Simulation summary

1. orthorhombic Co<sub>2</sub>FeB in Pnma: r²SCAN total spin moment 5.6 μB/formula unit
2. CuGe2As3 in Cc: GGA-PBEsol total spin moment 0.00 μB/formula unit
3. tetragonal GdCs<sub>5</sub>S<sub>4</sub> in P-42m: GGA-PBE total spin moment 7.0 μB/formula unit
4. NiCu3Al4 in R-3m: r²SCAN total spin moment 0.00 μB/formula unit
5. Al4Ge3Sb4SiO24 in Cmm2: r²SCAN+rVV10 total spin moment 0.00 μB/formula unit
6. orthorhombic InMg<sub>2</sub>N in Cmcm: r²SCAN total spin moment 0.00 μB/formula unit
7. tetragonal V<sub>2</sub>Nb<sub>7</sub>O<sub>9</sub> in P4/mmm: r²SCAN total spin moment 0.13 μB/formula unit
8. ortho-II YBCO6.5: r²SCAN total spin moment 0.00 μB/formula unit